Calculated properties

LaH2I (P-3m1) ([11-20]–[0001] shear strain: +5.4%) was studied in PET-MAD-S 1.6+D3(BJ) (machine-learned potential), where its lowest optical phonon at the zone centre (negative if imaginary) equals 31.96 cm⁻¹.
Within PBEsol, Cd3HgZn3S7 (R3m) is found to have a lowest optical phonon at the zone centre (negative if imaginary) of 20.39 cm⁻¹.